Simulation summary

At the HSE06 hybrid DFT level, KAgNi2F6 (P4/mmm) shows a theoretical band gap of 4.8 eV.
At the HSE06 hybrid DFT level, KCoC4O4 (I-4, No. 82) shows a theoretical band gap of 4.9 eV.